| Formula | Symmetry | System | Functional | Conduction band minimum below the vacuum level [eV] |
|---|---|---|---|---|
| CuAlTeS | Cc | (11-1) surface, ending in S over Al, from the bulk band edges | r2SCAN meta-GGA | 3.31 |